formula & symmetry & method & result \\
\hline
barium zinc antimonide Ba2Zn2Sb3 & C2/m & r2SCAN+rVV10 & density of states at the Fermi energy including spin-orbit interaction 0.03 per eV per atom \\
intermetallic Sr6PtBi2 & P-62m & r2SCAN+rVV10 & density of states at the Fermi energy including spin-orbit interaction 0.29 per eV per atom \\
intermetallic HfIrPt2 & P4/mmm & r²SCAN & density of states at the Fermi energy including spin-orbit interaction 0.65 per eV per atom; atomisation energy per atom including spin-orbit effects 6.68 eV/atom \\
intermetallic Sr3Mg2Au3In & Amm2 & r²SCAN & density of states at the Fermi energy including spin-orbit interaction 0.56 per eV per atom \\